DFT results

LiAcC2N4 (P21/m) was studied in r2SCAN, where its electron density of states mass equals 1.3 m_e, its effective density of conduction states at 300 K equals 3.9e+19 per cm³, its distance to the next conduction band equals 0.26 eV, its hole mass equals 2.2 m_e, its hole density of states mass equals 2.1 m_e and its effective density of valence states at 300 K equals 7.8e+19 per cm³.
C16H12O2 (P21) was studied in r2SCAN+rVV10, where its electron density of states mass equals 16 m_e, its effective density of conduction states at 300 K equals 1.6e+21 per cm³, its distance to the next conduction band equals 0.00 eV, its hole mass equals 23 m_e, its hole density of states mass equals 12 m_e and its effective density of valence states at 300 K equals 1e+21 per cm³.
potassium neptunium plutonium selenide (K2NpPuSe4) (P2/m) was studied in r2SCAN+rVV10, where its electron density of states mass equals 7.4 m_e, its effective density of conduction states at 300 K equals 5e+20 per cm³, its distance to the next conduction band of its spin equals 0.09 eV, its distance to the conduction bottom of the other spin equals 1.02 eV, its hole mass equals 0.90 m_e and its hole density of states mass equals 1.2 m_e.
Within r2SCAN+rVV10, HfK2Br2Cl4 (C2/m) is found to have an electron density of states mass of 6.9 m_e, an effective density of conduction states at 300 K of 4.6e+20 per cm³, a distance to the next conduction band of 0.00 eV, a hole mass of 3.7 m_e, a hole density of states mass of 9.9 m_e and an effective density of valence states at 300 K of 7.8e+20 per cm³.
sodium thallium beryllium chloride (NaTlBeCl4) (P21/m) was studied in r2SCAN+rVV10, where its electron density of states mass equals 0.91 m_e, its effective density of conduction states at 300 K equals 2.2e+19 per cm³, its distance to the next conduction band equals 0.59 eV, its hole mass equals 1.1 m_e, its hole density of states mass equals 1.9 m_e and its effective density of valence states at 300 K equals 6.3e+19 per cm³.
V4Si4O13 (P-1) was studied in r2SCAN+U, where its electron density of states mass equals 9.7 m_e, its effective density of conduction states at 300 K equals 7.6e+20 per cm³, its distance to the next conduction band of its spin equals 0.00 eV, its hole mass equals 19 m_e, its hole density of states mass equals 7.2 m_e and its effective density of valence states at 300 K equals 4.9e+20 per cm³.
Within r2SCAN, Sn2IF3 (C2221) is found to have an electron density of states mass of 0.58 m_e, an effective density of conduction states at 300 K of 1.1e+19 per cm³, a distance to the next conduction band of 0.13 eV, a hole mass of 0.82 m_e, a hole density of states mass of 0.87 m_e and an effective density of valence states at 300 K of 2e+19 per cm³.
C26H36B10O8 (P-1) was studied in r2SCAN+rVV10, where its electron density of states mass equals 4.5 m_e, its effective density of conduction states at 300 K equals 2.4e+20 per cm³, its distance to the next conduction band equals 0.09 eV, its hole mass equals 1.9 m_e, its hole density of states mass equals 3.4 m_e and its effective density of valence states at 300 K equals 1.6e+20 per cm³.